Computed values

Ag6AsPS8 [Pm, no. 6]
functional: DFT-PBEsol
unit cell volume: 338.7 Å³
number of atoms in the cell: 16
volume per atom: 21.17 Å³

Br12Ca7Hg5O6 [Pm, no. 6]
functional: r²SCAN+rVV10
unit cell volume: 740.7 Å³
number of atoms in the cell: 30

GaSbSe8Zn4 [P-4, no. 81]
functional: r²SCAN+rVV10
unit cell volume: 338.1 Å³
number of atoms in the cell: 14

H7Mg2Mn [P4_2, no. 77]
functional: DFT (r2SCAN)
unit cell volume: 145.6 Å³
number of formula units Z: 2
volume per atom: 7.280 Å³